First-principles data

compound; symmetry; functional; result
Ti2CoCu2; I4/mmm; EAM (force field); volume of the conventional unit cell (Z = 2) 140.0 Å³
hcp Pd; P63/mmc; r2SCAN; "volume of the unit cell 30.10 Å³; number of atoms in the cell 2"
KScS2; R-3m; PBEsol; "cell volume V (hexagonal axes, Z = 3) 267.1 Å³; volume per atom 22.26 Å³"
orthorhombic barium chloride; Pnma; PBEsol; "unit cell volume 341.3 Å³; number of formula units Z 4"
MnCu3Te4; P-43m; MACE-MPA-0 (machine-learned potential); "unit-cell volume 212.5 Å³; number of atoms in the cell 8"
Ti2MnOs; Fm-3m; r2SCAN; "unit cell volume 225.9 Å³; number of formula units Z 4"
In2Ga2BAs5; I-4m2; GAM; unit cell volume (Z = 2) 490.9 Å³
NaGaGeS4; I-4; r²SCAN+rVV10; "unit cell volume 330.1 Å³; number of formula units Z 2"
LiNb3O8; C2/c; PBEsol; "unit-cell volume 547.5 Å³; number of formula units Z 4"
ordered CGe0.6Si0.4; R3m; PBEsol; unit cell volume (hexagonal axes, 30 atoms) 337.2 Å³
Li2AgP; P63/mmc; HSE06; "cell volume V (Z = 2) 124.5 Å³; volume per atom 15.56 Å³"
SrNiSi3; I4mm; r2SCAN; volume of the unit cell (Z = 2) 170.2 Å³
CaAg4Al8; I4/mmm; r2SCAN; "cell volume V 456.8 Å³; number of atoms in the cell 26; volume per atom 17.57 Å³"
SmCo3P7; R-3c; PBE; "unit cell volume (hexagonal axes, Z = 6) 1018 Å³; volume per atom 15.43 Å³"
PbZnTe2; P3m1; PET-OMat-S (machine-learned potential); "cell volume V 450.9 Å³; number of atoms in the cell 12"
Mg2Sn2P2Te; R-3m; r²SCAN+rVV10; "conventional cell volume (hexagonal axes, Z = 3) 515.1 Å³; volume per atom 24.53 Å³"
sulphur; R-3; optB86b-vdW; "conventional cell volume (hexagonal axes) 409.7 Å³; number of atoms in the cell 18"
Hf2Re4Si5; Ibam; r2SCAN; "unit cell volume 638.9 Å³; number of formula units Z 4"
Pd4Ag2Au; C2; r2SCAN; "volume of the unit cell 446.6 Å³; number of atoms in the cell 28; volume per atom 15.95 Å³"
Hf3Zr3RuBi2; P-62m; PBEsol; "conventional cell volume 194.3 Å³; number of atoms in the cell 9"
Ta2Nb5V; I4/mmm; r2SCAN; "conventional cell volume (Z = 2) 281.9 Å³; volume per atom 17.62 Å³"
ScTiSnN; P63mc; MACE-MPA-0 (machine-learned potential); "volume of the conventional unit cell 125.3 Å³; number of formula units Z 2; volume per atom 15.66 Å³"
AgCdSbS4; I-4; PET-OMat-S+D3(BJ) (machine-learned potential); "unit-cell volume 356.8 Å³; number of atoms in the cell 14"
Y3ScIn2; Cmmm; r2SCAN; "conventional cell volume 327.0 Å³; number of atoms in the cell 12"
Bi4NiCoO8; P4/n; r2SCAN; "unit cell volume (Z = 2) 416.6 Å³; volume per atom 14.88 Å³"
Ru2PtGa4; I4/mmm; r²SCAN+SOC; "conventional cell volume 212.7 Å³; number of formula units Z 2"
ZrTi2VO8; Cmm2; PBE; volume of the conventional unit cell (Z = 2) 267.4 Å³
stannite ZnAg2SnTe4; -; MACE-MPA-0 (machine-learned potential); "unit-cell volume (16 atoms) 531.5 Å³; volume per atom 33.22 Å³"
B2PSb; R3m; PBEsol; "volume of the unit cell (hexagonal axes) 350.9 Å³; number of formula units Z 6"
CaAg2As2; I4/mmm; r2SCAN; cell volume (10 atoms) 211.5 Å³
Ru3Co2Ni; P3m1; MACE-MPA-0 (machine-learned potential); unit-cell volume (6 atoms) 75.93 Å³
MoSiC2; R3m; PBE; cell volume (hexagonal axes, Z = 3) 140.5 Å³